First-principles data

Compound	Functional	Film's extinction coefficient k at 365 nm	Film's refractive index n at 365 nm
kagome-staircase nickel orthovanadate	r2SCAN with the gap of HSE06, with independent particles	0.00	2.63